{"compound": "Ge1 Pb1 Si3", "space_group": "Imm2, no. 44", "method": "PET-OMat-S (machine-learned potential)", "remark": "without LO-TO splitting", "highest phonon wavenumber at q = 0 (without LO–TO splitting) [1/cm]": 441}